{"compound": "AlB3As4", "space_group": "P-43m", "method": "revTPSS", "alloy formation enthalpy from the F-43m parent compounds AlAs and BAs [meV/atom]": 213.0}